Calculated properties

formula; symmetry; case; method; result
ordered Sn₀.₂₅Ge₀.₇₅Te; R3m, no. 160; -; r²SCAN+rVV10; volume 29 Å³ per atom
PuCl₃; P6₃/m, no. 176; +4.5% (0001) biaxial strain; SOGGA; net moment 1.2 μB per atom
LiGa(NH2)4; P21; -; HSE06; "electronic permittivity 2.59; refractive index 1.61; birefringence 0.027; reflectance below the gap 0.054; electronic polarisability 9.79 Å³ per formula unit"
MoCu4Al3; P4/mmm; on the lattice of MoRu4Al3; HSE06; "density of states within about 0.2 eV of the Fermi level 0.262 states/eV per atom; spin polarisation near the Fermi level 22.91 %; largest spin moment on one atom 1.404 μB"